crystal & symmetry & method & result \\
\hline
NaZnSiO3(OH) & P2_12_12_1 & r2SCAN & rms vibrational amplitude of H in the a direction at 298 K 0.150 angstrom; rms displacement u_rms of H along [010] at T = 298 K 0.125 angstrom; root-mean-square displacement of hydrogen along the c axis at 298 K 0.151 angstrom; rms vibrational amplitude of Si in the a direction at 298 K 0.082 angstrom; rms displacement u_rms of Si along [010] at T = 298 K 0.081 angstrom; root-mean-square displacement of silicon along the c axis at 298 K 0.079 angstrom \\
Rb2NbI6 & C2/m & r2SCAN+rVV10 & electron effective mass at 14° from the normal to the bc plane 3.0 mₑ; effective mass of electrons at an angle of 14° to the crystallographic c axis 4.4 mₑ; me* along b 4.6 mₑ \\